Computed values

Within GGA-PBE, orthorhombic HfPbO2S [Pmm2] is found to have a unit cell volume of 88.16 Å³ and a number of atoms in the cell of 5. tetragonal ScY2ZnC [P4/mmm] was studied in r2SCAN+SOC, where its conventional cell volume (5 atoms) equals 107.5 Å³. Within GGA-PBEsol, tetragonal Ba2TeS [P4/mmm] is found to have a volume of the unit cell of 148.6 Å³ and a number of formula units Z of 1. trigonal In3Au2Ni6Pd [P3m1] was studied in GGA-PBEsol, where its volume of the unit cell equals 171.4 Å³ and its number of formula units Z equals 1. Within PET-OMAD-S (machine-learned potential), CsCl-type TlCa [Pm-3m] is found to have a cell volume of 56.00 Å³ and a number of formula units Z of 1. Within r2SCAN+rVV10, KNa2Zr5Ni4Cu2Sn6 [P3m1] is found to have a unit cell volume (20 atoms) of 462.8 Å³ and a volume per atom of 23.14 Å³. hexagonal Ga2ZnNi3 [P-6m2] was studied in r2SCAN meta-GGA, where its cell volume (6 atoms) equals 83.16 Å³. Within MS0, trigonal Ga5InP4As2 [P3m1] is found to have a cell volume (Z = 1) of 266.6 Å³. TaSn3S6Se2 [Pm] was studied in r2SCAN+rVV10, where its cell volume V equals 282.6 Å³, its number of formula units Z equals 1 and its volume per atom equals 23.55 Å³. Within r2SCAN meta-GGA, double perovskite NbAlSr2O6 is found to have a unit-cell volume of 472.4 Å³, a number of atoms in the cell of 40 and a volume per atom of 11.81 Å³. tetragonal GaCoPt2 [I4/mmm] was studied in r2SCAN meta-GGA, where its volume of the conventional unit cell (8 atoms) equals 111.6 Å³. Ba2CdTe3 [Pnma] was studied in r2SCAN+rVV10, where its cell volume V equals 897.1 Å³, its number of formula units Z equals 4 and its volume per atom equals 37.38 Å³.